formula, symmetry, system, theory, remark, result, expt.
NaYbP2O7, P2_1/c, -, r²SCAN shifted to the HSE06 gap, -, n_c(589 nm) 1.53; RI at 589 nm (along b) 1.54; n(589 nm) for E ⊥ bc 1.54, -
Mg2CuAu, Fm-3m, -, r2SCAN, -, formation energy from the elements -0.35 eV/atom, -
YSc3(BO3)4, P-1, electrons in the conduction band, r²SCAN with spin–orbit coupling, -, maximum PF/τ at room temperature 11 ×10¹⁰ W/(m K² s); maximum PF/τ at 600 K 22 ×10¹⁰ W/(m K² s); maximum PF/τ at 900 K 26 ×10¹⁰ W/(m K² s), -
Y4AsP2Sb, Imma, Imma order with 62% unlike pairs, MACE-MPA-0 (machine-learned potential), -, polycrystalline transverse sound velocity 3.184 km s⁻¹; Debye temperature from elastic constants 357.9 K, -
Ba4InO, I4_1/a, "(001)-oriented surface, 13.5 Å thin film", PBEsol, -, work function 2.12 eV, -
arsenic triselenide, P-3m1, -, r²SCAN+rVV10 shifted to the HSE06 gap, -, zero-frequency electronic refractive index 5.16; optical dielectric constant 26.6; index of refraction at 589 nm 6.91; birefringence Δn at long wavelengths 0.656; birefringence at 589 nm 0.697; direct-transition absorption onset at α = 1 × 10⁴ cm⁻¹ 1.05 eV, "As2Se3 (amorphous): refractive index = 2.7728 (at 12000 nm); As2Se3 (phase not stated): electronic permittivity = 8.8 (along c, 300 K)"
ZrRhAu, P6_3/mmc, -, r2SCAN, -, "ħω_p (intraband, unscreened) 4.10 eV; smallest principal Drude plasma energy ħω_p 3.90 eV; lowest-energy plasmon 11.60 eV; solar absorptance α_s (opaque) 43 %; fraction of daylight transmitted by a 10-nm-thick film 20 %; hyperbolic bandwidth 0.00 eV", -
KBPO4F, Cc, hole carriers, HSE06 with spin–orbit coupling, "The holes are so heavy that they may hop rather than move in bands, which the calculation assumes", Seebeck coefficient at room temperature and a carrier concentration of 1e+18 cm⁻³ 821 μV/K; Seebeck coefficient at room temperature and a carrier concentration of 1e+19 cm⁻³ 623 μV/K; Seebeck coefficient at room temperature and a carrier concentration of 1e+20 cm⁻³ 424 μV/K; Seebeck coefficient at room temperature and a carrier concentration of 1e+21 cm⁻³ 224 μV/K, -
Al4SnO7, Pmn2_1, -, HSE06, -, calculated smallest valence-to-conduction band separation at the same k-point 5.08 eV; calculated E_g^SOC 4.65 eV, -
PtZr6Br15, Im-3m, -, r²SCAN+rVV10, -, L* (CIELAB colour) 51; CIELAB red-green coordinate a* 6; b* value -10; C*_ab 12, -
Dy3CuGeS7, P6_3, -, r2SCAN, -, average longitudinal optical (LO) phonon energy 31 meV, -
monoclinic hafnium oxide, P2_1/c, defect pair of a Ca dopant on a Hf site and a Nb dopant on a Hf site (CaHf–NbHf), HSE06, the host may rearrange around Ca_Hf–Nb_Hf(+1), ε(−/+) − E_v 0.96 eV; E_c − ε(−/+) 4.73 eV, -
K2PaBr6, P2_1/c, -, r²SCAN+rVV10, -, Pa-site μ_spin magnitude (incl. SOC) 0.89 μ_B; net spin magnetisation including spin-orbit coupling 0.94 μB per formula unit, -
Tl3Cr2PaSe6, C2/m, -, r²SCAN+rVV10, -, D(E_F) 0.48 per eV per atom, -
Ag2BeSnSe4, I-4, -, HSE06, -, calculated band-gap energy 1.43 eV, -
Ta2NbSn3Se6, P-62m, -, MACE-MPA-0 (machine-learned potential), -, formation energy from the elements -0.64 eV/atom, -
zinc aluminum telluride, I-4, -, r²SCAN+rVV10 and r²SCAN, signs depend on the cell's orientation, e14 coefficient 0.06 C/m²; e15 coefficient 0.02 C/m²; e31 coefficient 0.01 C/m²; e36 coefficient 0.08 C/m², -
La2PdAl6Si4, R-3m, -, r2SCAN, -, intensity reflection coefficient at 450 nm 49 %; intensity reflection coefficient at 550 nm 47 %; intensity reflection coefficient at 633 nm 51 %; intensity reflection coefficient at 650 nm 51 %, -
Ba3Cu2O4F2, I4/mmm, -, r²SCAN+U, -, Ba 5p electron count per atom (filled states) 5.9; band center ε_5p − E_VBM of occupied Ba states -11.26 eV; Cu 3d electron count per atom (filled states) 9.3; band center ε_3d − E_VBM of occupied Cu states -3.90 eV; O 2p electron count per atom (filled states) 5.3; band center ε_2p − E_VBM of occupied O states -2.11 eV, -
Cs2MoBrCl5, I4mm, -, r²SCAN+U+rVV10, -, m_e* in the ab plane 2.0 m_e, -
Ru2Ni2GeSi, P4mm, -, optB88-vdW, doubtful: it includes the strain energy of another functional's geometry, formation energy from the elements -0.20 eV/atom, -
K3GdF6, P2_1/c, -, HSE06, -, optical dielectric constant 1.92; refractive index n 1.38; double refraction 0.008; normal-incidence reflectance below the band gap 0.026; electronic polarisability 10.5 Å³ per formula unit, -
SnSiSe4, I-4, -, r2SCAN, -, atomic volume 29.6 Å³/atom, -
Ca3AuIn3Sn2, P-62m, -, r2SCAN, -, principal component of the electric field gradient at the calcium site -0.72 ×10²¹ V/m²; η_Q(Ca) 0.17; magnitude of C_Q(Ca) 0.713 MHz; highest zero-field quadrupole resonance frequency of the Ca nuclei 0.152 MHz; principal component of the electric field gradient at the indium site -6.70 ×10²¹ V/m²; η_Q(In) 0.05, -